Simulation summary

Task: estimate the r2SCAN+rVV10 result for BaSe3S4 in P-1.
Answer: magnetic moment 0.00 μB/formula unit

Task: estimate the r2SCAN+rVV10 result for Si2O3NH in P31.
Answer: magnetic moment 0.00 μB/formula unit